Computed values

With Boltzmann equation in the hybrid HSE06, we obtain for CdAu2SnS4 (#2) (temperature: 300) an orientationally averaged κph at T = 300 K from the BTE with HSE06 force constants of 3.24 W/m·K, a lattice thermal conductivity along the least conductive direction at 300 K (BTE, HSE06) of 2.01 W/m·K, a HSE06 Boltzmann-transport lattice thermal conductivity anisotropy (highest/lowest direction) at 300 K of 2.56, a mean relative phonon linewidth at 300 K (BTE, HSE06) of 2.73 % and a ratio of coherences' conductivity κC to total lattice thermal conductivity at 300 K (Boltzmann equation, HSE06) of 6.04 %.